DFT results

Al2NiSi2 (Immm); r2SCAN meta-GGA; nearest neighbours (Ni–Si) 2.28 Å; nearest neighbours (Ni–Al) 2.45 Å
Ag4Au4Hf (Cm); DFT-LDA (remark: doubtful: it includes the strain energy of another functional's geometry); energy of mixing from HfAu8 and HfAg8 in the I4/mmm structure -45.67 meV/atom
Ga2Mn (P4/mmm); DFT (PBEsol); formation energy -0.2 eV/atom
As2HgK4 (R-3m); r2SCAN+rVV10; energy above hull 0.0 meV/atom; cohesive energy 2.06 eV/atom; density 3.23 g/cm³; formation energy with spin-orbit coupling -0.561 eV/atom
Ru2Ta3V (Cmmm); the bands' velocities (r2SCAN, with PBEsol's spin-orbit correction); plasma energy in r2SCAN 2.72 eV
MgN3SbZn (Cm), 1:1 superlattice; r2SCAN meta-GGA; hole mass (harmonic mean over directions) 0.470 m_e
Nb7Rh (R-3m), H(i)[0] defect, 32-site supercell, μ_Nb at the Nb-rich limit; DFT-LDA (remark: doubtful: it includes the strain energy of another functional's geometry); formation energy -0.6 eV
Ga2CrN3 (C2/m); DFT (PBEsol); net magnetic moment 0.0 μB/atom
amorphous Hf0.9Dy0.1O1.95 on InP; r2SCAN meta-GGA (remark: a learned potential made the glass; this method failed its lab check); insulator density 8.918 g/cm³; insulator's optical permittivity 4.098
CdP4Zn (Pc), shear strain of +3% between the [010] and [001] directions; r2SCAN meta-GGA; lowest optical phonon at the zone centre (negative if imaginary) 67.58 cm⁻¹; mean electronic relative permittivity 8.968; long-wavelength refractive index (mean over directions) 2.995
P-3m1 hafnium disulfide (0001) with a P6_3/mmc titanium(10-10) overlayer; r2SCAN+rVV10 (remark: this method failed a lab check: work of separation); work of separation 2.39 J/m²
Cmcm hafnium disilicide (021) with an Im-3m lithium(110) overlayer, lattice match 3; r2SCAN+rVV10; work of separation 1.97 J/m²; shortest distance across 2.49 Å; contact potential -1.65 eV
AgH4NS4W (I-4); r2SCAN meta-GGA (remark: signs depend on the cell's orientation); second-harmonic coefficient (d14) -18.6 pm/V; second-harmonic coefficient (d31) -4.36 pm/V
Al7In6 (R-3m); r2SCAN meta-GGA; nearest neighbours (Al–Al) 2.79 Å; nearest neighbours (In–Al) 3.03 Å
C14H12ClCoN11 (P2_1); r2SCAN+rVV10; electron density of states mass 18 m_e; effective density of conduction states at 300 K 1.9e+21 per cm³; distance to the next conduction band of its spin 0.90 eV; hole mass 29 m_e; hole density of states mass 10 m_e; effective density of valence states at 300 K 7.9e+20 per cm³
Al2PSb (I-42d); DFT (PBEsol); formation energy -0.2 eV/atom
Na3OCl (Pm-3m), interstitial H; DD-RSH-CAM; transition level above valence band (+1/-1) 5.05 eV; transition level below conduction band (+1/-1) 0.93 eV
Al3Cd3OS2Sb3 (Cm); r2SCAN meta-GGA; mean distance from S to its nearest neighbour 2.272 Å; mean distance from O to its nearest neighbour 1.784 Å
m-zirconium(IV) oxide, W(Zr) defect; HSE06 hybrid DFT (remark: shallow levels aren't counted); highest stable charge 2 e; lowest stable charge -1 e
As3Ge3Ti10 (P-62m); r2SCAN meta-GGA; volume 16 Å³/atom
rhodium diarsenide (P2_1/c), O(As) defect, 4e (0.16, 0.13, 0.82), under optimal growth conditions for forming this defect; r2SCAN with HSE06 band edges (remark: further charges may be stable); formation energy with Fermi level in mid gap 1.61 eV
O12Sc6Se (R-3); r2SCAN meta-GGA; electron Frohlich coupling 3.11; electron polaron binding 259 meV; electron polaron mass 3.9 m_e; mean longitudinal polar phonon 80 meV
Ir4Ti5Zn (P4/mmm); r2SCAN meta-GGA; resistivity times mean free path along worst axis 24.8 ×10⁻¹⁶ Ω m²
Ba2YIrO6 (Fm-3m); r2SCAN meta-GGA; bulk over shear modulus 1.97; longitudinal sound speed 5.87 km/s; transverse sound speed 3.23 km/s; mean sound speed 3.60 km/s; Debye temperature 439 K; minimum lattice thermal conductivity 1.1 W/(m K)
Be2N3P (Cmc2_1), S(N) defect, crystallographic site 8b, atomic coordinates (0.16, 0.17, 0.38); r2SCAN with HSE06 band edges; unpaired electrons (charge +1) 0.00; unpaired electrons (charge 0) 1; unpaired electrons (charge -1) 0.00; unpaired electrons (charge -3) 0.00
N2VZr (Pmma); DFT-LDA; net magnetic moment 0.0 μB/atom
C5H11NO5S (P-1); r2SCAN+rVV10; bulk over shear modulus 3.04; longitudinal sound speed 3.63 km/s; transverse sound speed 1.74 km/s; mean sound speed 1.96 km/s; Debye temperature 286 K; minimum lattice thermal conductivity 0.96 W/(m K)
Y3AsO6 (R-3); r2SCAN meta-GGA; formation energy -3.1 eV/atom
Ba2GaSb2 (Cmc2_1); PET-MAD-S 1.6 (machine-learned potential); formation energy -1.0 eV/atom
In3La2 (Fdd2); r2SCAN meta-GGA; field gradient Vzz (La) 2.84 ×10²¹ V/m²; field gradient's asymmetry (La) 0.32; quadrupole coupling size (La) 14.1 MHz; highest NQR line (La) 3.00 MHz
F-43m ZnSe(110) on P63/m Si3N4(10-10); r2SCAN+rVV10; work of separation 1.12 J/m²; shortest distance across 1.99 Å; interface dipole -0.52 eV
ZrNbCu2Ge4 (P4mm); r2SCAN meta-GGA; electrons per atom (filled shells, Zr 4d) 3.3; band centre from the Fermi level (filled shells, Zr 4d) -2.46 eV; electrons per atom (filled shells, Nb 4d) 4.5; band centre from the Fermi level (filled shells, Nb 4d) -2.68 eV; electrons per atom (filled shells, Cu 3d) 9.7; band centre from the Fermi level (filled shells, Cu 3d) -3.57 eV